Calculated properties

According to r²SCAN+U, Fe3Sb4O6F6 in R3m has a ΔE to next VB (same spin) of 0.00 eV.

At the r²SCAN+U level, BiNiIrO6 in P42nm shows a ΔE to next VB (same spin) of 0.00 eV.

According to r²SCAN, Cs2K3OsO6 in C2/m has a ΔE to next VB (same spin) of 1.32 eV.

At the r²SCAN level, Li3BaMnN3 in R-3 shows a ΔE to next VB (same spin) of 0.05 eV.